DFT results

Ca2CePaP4 (space group P2/m) by r2SCAN → magnitude of the Ce spin magnetic moment with spin-orbit coupling 0.81 μ_B, total spin mag. moment incl. SO coupling 0.89 μB per formula unit
C6H6N2O (space group P21/c) by r2SCAN+rVV10 → mean net atomic charge of C from Bader analysis 0.43 e, mean net atomic charge of H from Bader analysis 0.23 e, mean net atomic charge of O from Bader analysis -1.26 e, mean net atomic charge of N from Bader analysis -1.32 e
BaBiO2Cl (space group Cmcm), hole-type charge carriers by HSE06 + spin-orbit coupling → Seebeck coefficient S at T = 900 K and doping concentration 1e+18 cm⁻³ 761 uV/K, Seebeck coefficient S at T = 900 K and doping concentration 1e+19 cm⁻³ 562 uV/K, Seebeck coefficient S at T = 900 K and doping concentration 1e+20 cm⁻³ 364 uV/K, Seebeck coefficient S at T = 900 K and doping concentration 1e+21 cm⁻³ 165 uV/K
Co5Al4Si (space group P4/mmm) by AM05 → density of states within about 0.2 eV of the Fermi energy 0.623 states/eV per atom, spin polarization P close to the Fermi level 9.08 %, largest local magnetic moment (spin contribution) 0.341 μ_B
Ga22O5Se23 (space group Cm), gap: HSE06 by Meep, on r2SCAN with the gap of HSE06 → best focus (BF) difference between two pitches on the photomask 5.6 nm, contrast for dense lines and spaces on the mask 96.1 %
ordered MoS0.5SeTe0.5 (space group Pm) by r2SCAN+D3(BJ) → minimum optical phonon frequency ω_min at the Γ point (imaginary modes negative) 106.3 cm⁻¹
NaSmSe2 (space group R-3m) by r2SCAN+rVV10 → electron mass m* in the basal (ab) plane 0.44 m_0, me* along c 0.62 m_0
ordered Ta0.5Nb1.5Ga (space group Cmmm) by r2SCAN → ε2^inter(3 eV) 19, ε2^inter(5 eV) 11